We ran PET-OMAD, anharmonic (SCPH), static frequency at 300 K, on a structure that the potential relaxed and DFT didn't on alpha-zinc orthosilicate (temperature: 300) and found that its static frequency of the lowest Γ-point optical phonon at room temperature from SCPH with a machine-learned potential is 69 1/cm.